DFT results

Sc6TeSe2S3 (C2/m, no. 12) by r²SCAN => elastic stiffness C11 197 GPa, elastic stiffness C12 34.4 GPa, elastic stiffness C13 43.6 GPa, elastic stiffness C22 151 GPa, elastic stiffness C23 86.2 GPa, elastic stiffness C33 144 GPa
SrNiGa4 (Cmcm) by r²SCAN => elastic stiffness C44 43.1 GPa, elastic stiffness C55 59.8 GPa, elastic stiffness C66 44.2 GPa